Calculated properties

InAl2As2Sb in Cm, on the lattice of InAl2P2Sb | r2SCAN | bulk modulus K 84 GPa
niobium indium carbide MAX phase | r2SCAN | bulk modulus K 169 GPa
WMoRh4 in C2/m, no. 12 | r2SCAN | bulk modulus K 296 GPa
gallium dibromide in R3c, no. 161 | r2SCAN+rVV10 | bulk modulus K 13 GPa
Fe2Rh5Ni in I4/mmm | MACE-MPA-0 (machine-learned potential) | bulk modulus K 221 GPa
Au3NbTe4 in P-43m, no. 215 | r2SCAN+rVV10 | bulk modulus K 34 GPa
CeS in Fm-3m | r2SCAN | bulk modulus K 91 GPa; vs observed: bulk modulus 82 GPa (powder, isothermal, static compression)
CuTaPS5 in P-1 | r2SCAN+rVV10 | bulk modulus K 27 GPa